At the r2SCAN+rVV10 level, triclinic CsSi4(SeH)3Se7 (P1) shows a magnetic moment per atom of 0.00 μB per atom.
According to rVV10, trigonal AuAg2In (P3m1) (remark: doubtful) has an average Fermi velocity of 10.82 10⁵ m/s.